Calculated properties

BaZn4Ga2 [Cmmm] was studied in r2SCAN meta-GGA, where its DOS(E_F) equals 0.30 per eV per atom.